First-principles data

[revTPSS] hexagonal Mo2BP [P63/mmc, no. 194]: enthalpy of formation = -0.43 eV atom⁻¹
[r2SCAN meta-GGA] monoclinic InCr5Se8 [Cm, no. 8]: enthalpy of formation = -0.79 eV atom⁻¹
[r2SCAN meta-GGA] β-Ca3N2: enthalpy of formation = -0.94 eV atom⁻¹; vs lab value: Ca3N2 (Ia-3): formation enthalpy -439.6 kJ/mol, or -0.9112 eV/atom (298 K)
[r2SCAN meta-GGA] triclinic CuAl3Se5 [P1, no. 1]: enthalpy of formation = -0.89 eV atom⁻¹